Calculated properties

Q: What does DFT-PBE give for Cs3AuTe (P4/nmm)?
A: The unit cell volume is 535.6 Å³ and the number of formula units Z is 2.

Q: What does MEAM (force field) give for Co$_6$Pd (No. 12)?
A: The unit cell volume (Z = 2) is 164.7 Å³ and the volume per atom is 11.76 Å³.

Q: What does DFT-PBE give for La$_2$InGe$_2$ (No. 127)?
A: The unit cell volume is 267.0 Å³ and the number of atoms in the cell is 10.

Q: What does BLYP give for SbSeI (Pnma) (remark: it relaxed far from the starting structure)?
A: The unit cell volume (Z = 4) is 650.6 Å³ and the volume per atom is 54.22 Å³.

Task: estimate the r2SCAN+rVV10 result for LiAlH4 (I-4).
Answer: unit cell volume 165.5 Å³, number of atoms in the cell 12 and volume per atom 13.79 Å³

Q: What does DFT-r2SCAN give for Cs$_2$Ag$_2$CrTe$_4$ (No. 12)?
A: The unit cell volume (18 atoms) is 591.7 Å³.

Task: estimate the DFT-r2SCAN result for B$_5$P$_3$S$_3$ (No. 25).
Answer: unit cell volume 140.4 Å³ and number of atoms in the cell 11

Task: estimate the PET-OMAD-S (machine-learned potential) result for InGaNAs (No. 156).
Answer: unit cell volume 75.49 Å³, number of formula units Z 1 and volume per atom 18.87 Å³

Task: estimate the r2SCAN+U result for Pb$_2$FeVO$_6$ (No. 6).
Answer: unit cell volume (Z = 1) 134.0 Å³

Q: What does DFT-PBEsol give for zinc-blende InP?
A: The unit cell volume (8 atoms) is 203.1 Å³.

Q: What does r2SCAN+rVV10 give for NaFeO$_6$Cl (No. 149)?
A: The unit cell volume (Z = 1) is 95.40 Å³.

Q: What does SCAN+rVV10 give for Sn$_3$Cl$_4$Br$_2$ (No. 164)?
A: The unit cell volume (Z = 1) is 274.6 Å³.

Task: estimate the DFT (LDA) result for YInN$_2$ (No. 166).
Answer: unit cell volume (hexagonal axes, Z = 3) 156.4 Å³

Task: estimate the DFT-r2SCAN result for Fe$_3$Co$_3$Pd$_2$ (No. 166).
Answer: unit cell volume (hexagonal axes) 302.9 Å³ and number of atoms in the cell 24

Task: estimate the DFT-PBEsol result for ScGaO$_3$ (No. 148).
Answer: unit cell volume (hexagonal axes, Z = 6) 343.3 Å³ and volume per atom 11.44 Å³

Task: estimate the DFT-r2SCAN result for LiAg$_4$Cl$_5$ (No. 87).
Answer: unit cell volume 412.7 Å³ and number of atoms in the cell 20

Task: estimate the DFT-r2SCAN result for Ba$_3$Sn$_{13}$ (No. 38).
Answer: unit cell volume (32 atoms) 1020 Å³

Task: estimate the PET-MAD-S 1.6+D3(BJ) (machine-learned potential) result for C$_6$H$_6$N$_2$O$_4$S (No. 9).
Answer: unit cell volume (76 atoms) 756.4 Å³

Q: What does PET-MAD (a learned potential that was trained on r2SCAN), at its own relaxed structure and not DFT's give for YCl$_3$ (No. 12)?
A: The unit cell volume (Z = 4) is 510.2 Å³.

Task: estimate the r2SCAN+D3(BJ) result for SbPTe$_3$ (No. 12).
Answer: unit cell volume (Z = 4) 608.5 Å³ and volume per atom 30.42 Å³

Task: estimate the DFT-r2SCAN result for TiV (No. 129).
Answer: unit cell volume 61.04 Å³ and number of atoms in the cell 4

Task: estimate the r2SCAN+U result for CeHg$_2$In$_3$Br$_6$ (No. 12).
Answer: unit cell volume 879.6 Å³ and number of atoms in the cell 24

Task: estimate the DFT (LDA) result for ordered Hf$_{0.5}$Zr$_{0.5}$S$_2$ (No. 12).
Answer: unit cell volume (12 atoms) 257.6 Å³

Q: What does DFT-r2SCAN give for Sc$_3$MgN (No. 221)?
A: The unit cell volume (Z = 1) is 91.85 Å³ and the volume per atom is 18.37 Å³.